Calculated properties

PBE0 predicts that dimorphite (tetraarsenic trisulfide) has a calculated lowest direct bandgap of 3.662 eV.